Calculated properties

formula, symmetry, functional, remark, calculated extent of unoccupied surface states into the band gap [eV], calculated in-gap extent of occupied surface states above the bulk VBM [eV], calculated energy range of the band gap covered by surface states [eV]
chalcopyrite MgSiAs₂, -, a search for surface states (r²SCAN), may differ on a face or cut of like energy, 0.44, 0.00, 0.44
zinc-blende InP, F-43m, a search for surface states (r²SCAN), -, 0.00, 0.00, 0.00
cubic PtSnS, P2₁3, a search for surface states (r²SCAN), -, 0.04, 0.19, 0.23